ScTa2S6 [C2/m]
functional: r2SCAN+rVV10
shear modulus: 28.6 GPa
Young's modulus: 69.6 GPa
Poisson ratio: 0.22
density: 5.35 g/cm³
hydrostatic bulk modulus: 32.3 GPa
universal anisotropy index: 4.7

orthorhombic chromium platinum boride (Cr₃PtB₃) [Cmcm]
functional: r2SCAN with spin–orbit coupling
magnetic anisotropy constant: 6.51 MJ/m³
magnetic anisotropy energy: 0.97 meV per magnetic atom

tetragonal zirconium vanadium oxide (ZrVO₄) [I4₁/a]
functional: r2SCAN+U
remark: without LO-TO splitting
highest zone-center phonon: 783 cm-1

hexagonal intermetallic Zr₃Rh₂Ga₄ [P6̄]
functional: DFT (r2SCAN)
remark: metallic, and in good metals electrons carry most of the heat
bulk over shear modulus: 2.77
longitudinal sound speed: 5.15 km/s
transverse sound speed: 2.55 km/s
mean sound speed: 2.86 km/s
Debye temperature: 330 K
minimum lattice thermal conductivity: 0.86 W/(m K)

trigonal Al1 Ga1 N1 P1 [P3m1], uniaxial [112̄0] strain of -0.75%
functional: SevenNet-l3i5 (machine-learned potential)
lowest optical phonon at the zone centre (negative if imaginary): 62.81 cm⁻¹

GaN/Al0.5Ga0.5N on ZnO(0001)
functional: HSE06 with spin–orbit coupling
electron barrier from the first layer into the second: 0.552 eV
calculated first layer's gap: 3.04 eV
calculated second layer's gap: 3.86 eV

orthorhombic sodium iron tin oxide (NaFeSnO₄) [Pnma], temperature: 300
functional: Boltzmann equation in r2SCAN+U
mean width of the phonons, as a share of their frequency, in r2SCAN+U at 300 K: 2.1 %
share of the lattice thermal conductivity that is tunnelling between modes at 300 K by the Boltzmann equation in r2SCAN+U: 6.95 %

monoclinic rubidium manganese hafnium selenide (Rb₂MnHf₂Se₆) [C2/m]
functional: r2SCAN+rVV10
energy above hull: 0.0 meV/atom
cohesive energy: 4.62 eV/atom
density: 5.60 g/cm³
formation energy with spin-orbit coupling: -1.462 eV/atom

monoclinic sodium thallium bismuth selenide (Na₂TlBiSe₄) [P2/m]
functional: r2SCAN+rVV10
electron effective mass: 0.28 m_e

orthorhombic cesium beryllium chromium sulfide (CsBeCrS₃) [Cmcm]
functional: DFT (r2SCAN)
Neel temperature: 46 K
mean field temperature: 126 K
Curie Weiss temperature: 75 K
magnon bandwidth: 39 meV
fastest magnon speed: 5.3 km/s

Cu2Au5In [I4/mmm]
functional: DFT (r2SCAN)
formation energy: -0.06 eV/atom

Zn3Cd3SeTe5 [P3m1]
functional: DFT-PBEsol
remark: doubtful: the gap is so narrow that the bands may be inverted
electron effective mass: 0.07 m_e

orthorhombic Ba1 Cu1 O7 Te2 [Ama2]
functional: DFT (r2SCAN)
vibrational free energy (50 K): 64 meV/atom
vibrational free energy (100 K): 62 meV/atom
vibrational free energy (200 K): 51 meV/atom
vibrational free energy (298 K): 33 meV/atom
vibrational free energy (600 K): -60 meV/atom
vibrational free energy (1000 K): -239 meV/atom

InN [Pm-3n]
functional: G0W0@r2SCAN (with r2SCAN's spin-orbit coupling added)
calculated least direct gap by G0W0 with spin-orbit coupling: 0.69 eV
calculated excess of the least direct gap over the band gap by G0W0 with spin-orbit coupling: 0.00 eV

Rb2TeBr2Cl4 [I4/m]
functional: r2SCAN+rVV10
electron density of states mass: 1.6 m_e
effective density of conduction states at 300 K: 5.2e+19 per cm³
distance to the next conduction band: 0.84 eV
hole mass: 1.4 m_e
hole density of states mass: 1.8 m_e
effective density of valence states at 300 K: 6.2e+19 per cm³

Y3AuSe2 [Immm]
functional: r2SCAN+rVV10
interband ε2 (3 eV): 4.9
interband ε2 (5 eV): 5.3

Cu(110)/1L-WSSe (Se side down)
functional: r2SCAN+rVV10
unrelaxed work of separation: 0.863 J/m²
spacing: 2.36 Å
work function of the contact: 4.45 eV

monoclinic C₁₅H₁₀CdO₆ [P2/c], v_H, at (x, y, z) = (0.47, 0.07, 0.1), Wyckoff 4g
functional: r2SCAN+rVV10 with HSE06 band edges
zero phonon line (electron capture at charge +1): 3.13 eV
relaxation energy (electron capture at charge +1): 1.00 eV
mean phonon energy (electron capture at charge +1): 117 meV
classical barrier to nonradiative capture (electron capture at charge +1): 1.13 eV
emission peak if radiative (electron capture at charge +1): 2.12 eV
emission width at 300 K (electron capture at charge +1): 0.81 eV

double perovskite Sr₂LuIrO₆, T = 600 K
functional: DFT (r2SCAN)
lattice thermal conductivity: 2.1 W/(m K)
isotopically pure lattice thermal conductivity: 2.1 W/(m K)
lattice thermal conductivity in 100 nm grains: 1.8 W/(m K)
lattice thermal diffusivity: 0.72 mm²/s
isochoric heat capacity: 2.93 MJ/(m³ K)
heat capacity weighted anharmonic linewidth percent of frequency: 5.3

monoclinic P1 S1 Sb2 Y4 [P2/m]
functional: r2SCAN+rVV10
mean Bader basin volume (Y): 16.0 Å³
mean Bader basin volume (Sb): 39.2 Å³
mean Bader basin volume (P): 32.2 Å³
mean Bader basin volume (S): 29.6 Å³

monoclinic barium thorium telluride (BaThTe₄) [C2/m]
functional: r2SCAN+rVV10
volume: 35.3 Å³/atom

monoclinic C₁₅H₁₃N₃ [P2₁]
functional: hybrid DFT (HSE06)
calculated band gap: 4.52 eV

TcHICl6 [P1]
functional: r2SCAN+rVV10
largest spin moment within a sphere: 1.86 μB

cubic ordered ZnTe₀.₂₅Se₀.₇₅ [P4̄3m], F_Se, growth conditions most conducive to defect formation
functional: r2SCAN+rVV10 with HSE06 band edges
formation energy with Fermi level in mid gap: 1.12 eV

tetragonal La4 O7 Se3 Si2 [I4₁/amd], Mg_La, Wyckoff position 16h (0, 0.01, 0.33)
functional: r2SCAN with HSE06 band edges
transition level above valence band (0/-1): 0.77 eV
transition level below conduction band (0/-1): 2.56 eV

Y₃Al₅O₁₂ garnet, Ru_Y
functional: hybrid DFT (HSE06)
transition level above valence band (-1/-2): 5.22 eV
transition level below conduction band (-1/-2): 1.09 eV
transition level above valence band (-2/-3): 6.10 eV
transition level below conduction band (-2/-3): 0.20 eV

orthorhombic zinc gallium fluoride (ZnGaF₅) [Immm], uniaxial [100] strain of -1.5%
functional: hybrid DFT (HSE06)
lattice constant a: 3.656 Å
lattice constant b: 6.364 Å
lattice constant c: 7.590 Å
density: 4.327 g/cm³
mean distance to the nearest neighbour: 1.879 Å
shortest distance from F to its first shell of neighbours: 1.828 Å

CdMg4O5 [I-4m2], +2.25% shear strain between [001] and [100]
functional: DFT (LDA)
energy relative to the unstrained cell: 1.146 meV/atom
shear stress: 1.310 GPa

triclinic O13 P4 Pb3 [P1̄]
functional: DFT (r2SCAN)
gap slope with pressure: 48.0 meV/GPa
calculated gap slope with log volume: -2.77 eV
hydrostatic bulk modulus: 57.6 GPa

rhombohedral potassium scandium zirconium sulfide (K₃Sc₃ZrS₈) [R3̄m]
functional: r2SCAN shifted to the HSE06 gap
calculated onset above band gap: 0.25 eV
onset of direct absorption at 10 per μm: 3.34 eV
direct absorption at 589 nm: 0.00 per μm
efficiency of an ideal solar cell 0.5 μm thick by direct absorption: 8.2 %

monoclinic C2 Eu1 K1 O6 [C2/c]
functional: hybrid DFT (HSE06)
calculated band gap: 2.73 eV

tetragonal iron boride (Fe₃B₂) [P4/mbm], under 6 GPa pressure
functional: DFT (r2SCAN)
magnetic moment: 1.33 μB/atom